cubic Nb₂MoAu (Fm3̄m, No. 225) | MS2 | unit cell volume: 273.1 Å³ | number of formula units Z: 4
tetragonal TaIr₃ (I4/mmm, No. 139) | OFR2 | unit cell volume (Z = 4): 236.3 Å³
NaLi2As (P63/mmc) | r2SCAN | volume of the conventional unit cell (Z = 2): 162.6 Å³ | volume per atom: 20.33 Å³
rhombohedral HgP (R3̄m, No. 166) | r2SCANh | volume of the conventional unit cell (hexagonal axes, Z = 6): 293.5 Å³ | volume per atom: 24.46 Å³
hexagonal RbZnCl₃ (P6₃/mmc, No. 194) | PBEsol | unit cell volume (10 atoms): 251.3 Å³
rhombohedral Mg₄S₃Te (R3m, No. 160) | Hartree-Fock | cell volume V (hexagonal axes): 630.8 Å³ | number of formula units Z: 3
hexagonal Co₇P₄ (P6̄m2, No. 187) | r2SCAN | volume of the conventional unit cell (Z = 1): 119.3 Å³
orthorhombic Mg₂Ir₃Sn (Cmmm, No. 65) | r2SCAN | unit cell volume: 184.7 Å³ | number of formula units Z: 2
Zr6FeGaSn (P-6) | PET-OMat-S (machine-learned potential) | unit cell volume: 186.3 Å³ | number of atoms in the cell: 9 | volume per atom: 20.70 Å³
orthorhombic ZnGaAsS (Pmn2₁, No. 31) | r2SCAN+rVV10 | unit-cell volume: 167.6 Å³ | number of formula units Z: 2
tetragonal LaPtGaAl₂ (I4mm, No. 107) | r2SCAN | unit cell volume (10 atoms): 200.7 Å³
monoclinic Mg₂GeO₂Se₂ (Cm, No. 8) | LDA | unit-cell volume (Z = 4): 543.1 Å³